r2SCAN+rVV10 predicts that La₃Tl [Pm-3m] (remark: the magnetic order is undecided) has a net magnetic moment of 0.93 μB/formula unit. r2SCANh gives BaSm₂O₄ [Pnma] (remark: 4f moments left out) a total magnetic moment of 0.00 μB/formula unit.